Calculated properties

Formula & Symmetry & System & Method & Remark & Result \\
\hline
C₉H₆O & P2₁2₁2₁, orthorhombic & - & r2SCAN+rVV10 & - & m_e* along c 1.5 mₑ; m_e* along a 3.7 mₑ \\
Sc₃MgGa & Cmcm, orthorhombic & - & DFT-r2SCAN & - & normalized volume derivative of the magnetic moment, (V/M)(dM/dV) -0.18; bulk modulus 64.5 GPa \\
K₂PaV₂O₇ & C2/m, monoclinic & - & r2SCAN+U & - & VB effective density of states at 300 K 9e+19 cm^-3; VB1–VB2 splitting in the spin channel of the VBM 0.28 eV \\
ScNi2Si2 & I4/mmm & - & DFT-PBEsol & - & average volume per atom 13.5 Å³/atom \\
Fe₄N(100) [Pm3̄m] contact to Ba₃GeO(010) [Pnma] & - & - & r2SCAN+rVV10 with HSE06 band edges & this method failed a lab check: a barrier's change between two metals on one substrate & n-SBH 0.92 eV; p-SBH -0.34 eV \\
Hg₂P₃Cl & C2/c, monoclinic & - & DFT-r2SCAN & - & static relative permittivity 18.6 \\
alpha-ZnCl₂ & - & - & DFT-PBEsol & without LO-TO splitting & ω_max(Γ) 303 cm-1 \\
P-3m1 HfTe2(0001) on F-43m BeTe(111)B, fit 2 & - & - & r2SCAN+rVV10 & - & d_min (film–substrate) 2.43 angstrom; interface dipole barrier -0.782 eV \\
Be2Si2NAs3 & C2 & - & DFT-r2SCAN & - & onset of the high-absorption region (α ≥ 10/μm) 2.548 eV; R at 589 nm 32.37 %; refractive index n (λ = 589 nm) 3.638; imaginary refractive index (589 nm) 0.091; refractive index n (λ = 193 nm) 1.936; imaginary refractive index (193 nm) 2.691 \\
KRhNpSe₃ & P2₁/m, monoclinic & - & r2SCAN+rVV10 & - & maximum spin moment within an atomic sphere 3.41 μ_B \\
La2SbSe & P4/mmm & - & r2SCAN+rVV10 & - & first-neighbor distance r(La–Sb) 3.16 angstrom; first-neighbor distance r(La–Se) 3.16 angstrom \\
Sc2ZrN3 & P-3m1 & neutral Sc vacancy, Sc-rich & DFT-r2SCAN & - & formation energy before relaxation 6.59 eV; net moment change 0.0 μ_B \\
LaAgGeTe₃ & P2₁/m, monoclinic & - & r2SCAN+rVV10 & - & computed E_g 1.14 eV \\
BaNd2Sc2O7 & P42/mnm & at 600 K & DFT-r2SCAN & - & lattice thermal conductivity κ_L 2.3 W/(m·K); monoisotopic lattice thermal conductivity 2.3 W/(m·K); lattice thermal conductivity at a grain size of 100 nm 2.0 W/(m·K); lattice thermal diffusivity (D_lat) 0.85 mm²/s; isochoric heat capacity Cv 2.75 MJ/(m³ K); heat-capacity-weighted phonon–phonon linewidth in per cent of frequency 5.9 \\
YAl₂N₃ & Cmc2₁, orthorhombic & - & DFT-r2SCAN & - & upper limit of the phonon spectrum 843 cm-1; highest zone-center longitudinal optical phonon frequency 843 cm-1; mean phonon frequency 450 cm-1; Θ_D from the first moment of the phonon DOS 863 K; width of the widest forbidden frequency range between phonon bands 0 cm-1; vibrational energy at 0 K 83.7 meV per atom \\
rhombohedral PrAlO₃ & - & temp. 300 K & DFT-r2SCAN & - & frequency at 50% cumulative lattice thermal conductivity 121 cm-1; frequency at 90% cumulative lattice thermal conductivity 479 cm-1 \\
HfGeS & P4/nmm, tetragonal & - & PBEsol + spin-orbit coupling & - & maximum phonon energy 39 meV \\
AlN & - & scandium-germanium pair (ScAl–GeAl) & DFT-r2SCAN & - & ΔE relative to the closest pair (lowest found, q = +1, d = 4.37 Å) 0.00 eV \\
monoclinic HfO₂ & - & lithium-barium pair (Liᵢ–Ba_Hf) & DFT-HSE06 & the host may rearrange around Ba_Hf–Li_i(+1); shallow levels aren't counted & highest stable charge state 1 e \\
BaCaMgSbP & Cmc2₁, orthorhombic & barium vacancy defect (VBa) & r2SCAN+rVV10 with HSE06 band edges & further charges may be stable & trap level E_t − E_v (2+/0) 0.07 eV; trap depth E_c − E_t (2+/0) 1.23 eV; trap level E_t − E_v (0/2-) 0.22 eV; trap depth E_c − E_t (0/2-) 1.08 eV \\
Mn2ZrF8·6H2O & C2/c & - & r2SCAN+U+rVV10 & - & total magnetic moment per atom 0.00 μ_B/atom \\
Ba₃Pt₂Sn₄ & C2/m, monoclinic & - & DFT-r2SCAN & - & unscreened free-electron (Drude) plasma energy 3.01 eV; lowest bare plasma energy over all polarisations 0.96 eV; lowest plasmon energy ħω_pl 10.77 eV; localized surface plasmon resonance quality factor −ε_1/ε_2 at 633 nm 0.09; solar absorptance at zero transmittance 53 %; VLT (10 nm film) 46 % \\
LaTcSiN & P4/nmm & - & DFT-r2SCAN & - & electric field gradient V_zz at La -13.3 ×10²¹ V/m²; electric field gradient asymmetry η at the lanthanum nucleus 0.00; absolute value of the nuclear quadrupole coupling constant of lanthanum 66.2 MHz; position of the highest-frequency peak in the lanthanum NQR spectrum 14.2 MHz; electric field gradient V_zz at Tc 7.18 ×10²¹ V/m²; electric field gradient asymmetry η at the technetium nucleus 0.00 \\
C2/c BiO2(001) on P21/c La2SiO5(010) & - & - & r2SCAN+rVV10 & - & interface separation energy 0.95 J/m²; d_min (film–substrate) 2.08 angstrom; interface dipole barrier 0.91 eV \\
CsSiS₃ & P1̄, triclinic & - & DFT-HSE06 & doubtful: the cell's symmetry or starting geometry may have kept it from a lower structure & lowest optical-branch frequency at the BZ center (negative for an imaginary mode) 50.22 cm-1 \\
PbGeSn₂Se₃Te & Amm2, orthorhombic & - & DFT-r2SCAN & doubtful: it includes the strain energy of another functional's geometry & formation energy referenced to the Amm2 phases of Pb₂Sn₂Se₃Te and Ge₂Sn₂Se₃Te -5.673 meV per atom \\
UCoAs2 & P4/nmm & (101) surface, ending in As over CoAs & DFT-r2SCAN & - & electron work function 4.59 eV \\
Ca₇SnV₈O₁₆ & C2, monoclinic & - & DFT-HSE06 & - & maximum local moment m_max 2.22 μ_B; magnetisation μ_0M 0.00 T; energetic preference for ferromagnetism over the lowest-lying alternative ordering -118 meV per magnetic atom \\
KLi₃Mn₄F₁₂ & Im3̄, cubic & - & r2SCAN+U & - & electric field gradient asymmetry η at the manganese nucleus 0.00; absolute value of the nuclear quadrupole coupling constant of manganese 7.91 MHz; position of the highest-frequency peak in the manganese NQR spectrum 2.37 MHz; electric field gradient V_zz at F 5.01 ×10²¹ V/m²; electric field gradient asymmetry η at the fluorine nucleus 0.66 \\
WV3C4 & P-6m2 & - & AM05 & - & near-Fermi-level density of states (DOS, window half-width ≈ 0.2 eV) 0.908 states/eV per atom \\
SiCl₃ & R3̄, rhombohedral & at 6 gigapascals & RS-DDH & - & computed direct gap E_g,dir 7.474 eV \\
Sc3As2S & P-3m1 & +2.4% biaxial strain in the (0001) plane & DFT-PBEsol & - & lowest optical-branch frequency at the BZ center (negative for an imaginary mode) 118.0 cm-1 \\